Compound, Space group, System, Functional, E_vac − EF [eV]
Mg3Ti2O5, R-3m, (01-12) surface, r2SCAN, 2.71